* Sn₄TeS₃ (Pmn2₁, orthorhombic): r²SCAN+rVV10 unit cell volume 447.8 Å³, number of formula units Z 2
* Ag₃Zr₄ (I4/mmm, tetragonal): r²SCAN unit-cell volume 288.7 Å³, number of atoms in the cell 14